Simulation summary

With the RPA on the spins' coupling (on r2SCAN+U's orbitals), we obtain for monoclinic RbFeSi2O6 [C2/c] a RPA energy difference ΔE = E(AFM) − E(FM) of -18 meV per magnetic atom.